Calculated properties

Formula	Symmetry	Theory	Result
Mn3Co5	No. 65	DFT-r2SCAN	imaginary part of the dielectric constant due to interband transitions at 3 eV 19; imaginary part of the dielectric constant due to interband transitions at 5 eV 6.9
PdPt3Sb8	R-3	DFT-r2SCAN	imaginary part of the dielectric constant due to interband transitions at 3 eV 26; imaginary part of the dielectric constant due to interband transitions at 5 eV 7.8
Cs2BH4	No. 11	r²SCAN+rVV10	imaginary part of the dielectric constant due to interband transitions at 0.5 eV 0.04; imaginary part of the dielectric constant due to interband transitions at 0.75 eV 0.34; imaginary part of the dielectric constant due to interband transitions at 1 eV 0.74; imaginary part of the dielectric constant due to interband transitions at 1.25 eV 2.6; imaginary part of the dielectric constant due to interband transitions at 1.5 eV 2.5; imaginary part of the dielectric constant due to interband transitions at 2 eV 0.63
ZrIr6Zn5	No. 65	DFT-r2SCAN	imaginary part of the dielectric constant due to interband transitions at 0.5 eV 65; imaginary part of the dielectric constant due to interband transitions at 0.75 eV 36; imaginary part of the dielectric constant due to interband transitions at 1 eV 20; imaginary part of the dielectric constant due to interband transitions at 1.25 eV 14; imaginary part of the dielectric constant due to interband transitions at 1.5 eV 13; imaginary part of the dielectric constant due to interband transitions at 2 eV 16
SrAuSn	No. 12	DFT-r2SCAN	imaginary part of the dielectric constant due to interband transitions at 3 eV 12; imaginary part of the dielectric constant due to interband transitions at 5 eV 5.1
Ca3LaIn4	P4/mmm	DFT-r2SCAN	imaginary part of the dielectric constant due to interband transitions at 3 eV 8.5; imaginary part of the dielectric constant due to interband transitions at 5 eV 4.7
AuIn2S	No. 166	DFT-r2SCAN	imaginary part of the dielectric constant due to interband transitions at 3 eV 11; imaginary part of the dielectric constant due to interband transitions at 5 eV 5.2
InGa4Bi	No. 216	DFT-r2SCAN	imaginary part of the dielectric constant due to interband transitions at 0.5 eV 211; imaginary part of the dielectric constant due to interband transitions at 0.75 eV 132; imaginary part of the dielectric constant due to interband transitions at 1 eV 81; imaginary part of the dielectric constant due to interband transitions at 1.25 eV 58; imaginary part of the dielectric constant due to interband transitions at 1.5 eV 44; imaginary part of the dielectric constant due to interband transitions at 2 eV 18